Simulation summary

We ran r²SCAN on YNiLi (space group Pmma) and found that its conventional cell volume is 126.3 Å³ and its number of formula units Z is 2.

When TbIrBe2Si (space group I4mm) is calculated with PBE, the conventional cell volume is 151.5 Å³, the number of atoms in the cell is 10 and the volume per atom is 15.15 Å³.